Q: What does r2SCAN give for Ti6WIr5 (space group Cmmm)?
A: The elastic stiffness C44 is 97.9 GPa, the elastic stiffness C55 is 98.0 GPa and the elastic stiffness C66 is 106 GPa.

Task: estimate the GFN1-xTB (tight binding) result for Al2As3Ga (space group P3m1) ((10-10) biaxial strain, ε∥ = +2%, ε⊥ = 0).
Answer: strain energy per atom 7.798 meV atom⁻¹ and ⟨σ∥⟩ (tension positive) 2.616 GPa

Task: estimate the r2SCAN+U shifted to the HSE06 gap result for O9Ra3Ta2V (space group P-3m1).
Answer: n∞ 2.24, electronic dielectric constant 5.00, refractive index at 589 nm 2.40, static electronic birefringence 0.017, birefringence Δn at 589 nm 0.056 and direct-transition absorption onset at α = 1 × 10⁴ cm⁻¹ 2.67 eV

Q: What does r2SCAN+D3(BJ) give for C6H8N3O5Re (space group P-1) (remark: doubtful: two programs disagree under rVV10)?
A: The d_min(Re–first shell) is 1.721 Å and the maximum distance from Re to its first-shell neighbors is 1.740 Å.

Q: What does rVV10 give for C10H8I2N2Ni (space group C2/c)?
A: The ΔHf is -0.14 eV per atom.

Task: estimate the r2SCAN+rVV10 result for Li2PaTe3 (space group C2/m).
Answer: ΔHf -1.11 eV per atom

Q: What does r2SCAN give for HfMnP (space group Pnma)?
A: The g(EF) is 0.21 per eV per atom.

Task: estimate the r2SCAN+rVV10 result for Al14.9Y12.6Si11.8O52.9N7.9 glass (remark: a learned potential made the glass).
Answer: clamped-ion relative permittivity 3.21 and static relative permittivity 10.5

Q: What does r2SCAN+rVV10 give for Ge2Te3Tl(0001) surface (space group P-31m)?
A: The E_surf is 0.23 J/m².

Task: estimate the r2SCAN result for In4MgZr5 (space group P4/mmm).
Answer: interband imaginary permittivity ε″ at 0.5 eV 54, interband imaginary permittivity ε″ at 0.75 eV 32, interband imaginary permittivity ε″ at 1 eV 25, interband imaginary permittivity ε″ at 1.25 eV 18, interband imaginary permittivity ε″ at 1.5 eV 16 and interband imaginary permittivity ε″ at 2 eV 15

Task: estimate the r2SCAN result for In3Pd6Zn (space group P21/m).
Answer: g(EF) 0.33 per eV per atom

Task: estimate the r2SCAN+rVV10 result for Ca2Sb4Sn (space group P-4m2).
Answer: interband imaginary permittivity ε″ at 3 eV 20 and interband imaginary permittivity ε″ at 5 eV 7.4

Q: What does r2SCAN give for GeInLa (space group P3m1)?
A: The σ_abs/V for a small spherical nanoparticle in water at λ = 400–700 nm is 11 μm²/μm³ and the σ_abs/V for a small spherical nanoparticle in water at λ = 700–1350 nm is 4.9 μm²/μm³.

Task: estimate the r2SCAN+rVV10 with HSE06 band edges result for monolayer HfS2 on Sn(100) (remark: this method failed a lab check: a barrier's change between two contacts, against spectra).
Answer: n-type SBH 0.281 eV and p-type SBH 1.77 eV

Q: What does HSE06 give for Cs2Np2PaS6 (space group C2/m)?
A: The calculated lowest direct bandgap is 1.91 eV.

Task: estimate the r2SCAN+rVV10 result for Ni5GeTe2 (space group I4/mmm).
Answer: unscreened intraband plasma energy 3.21 eV, smallest principal Drude plasma energy ħω_p 1.02 eV, lowest plasmon energy ħω_pl 18.20 eV, plasmonic FOM (−Re ε/Im ε) at 633 nm 0.40, solar absorptance of an opaque sample 41 % and VLT (10 nm film) 27 %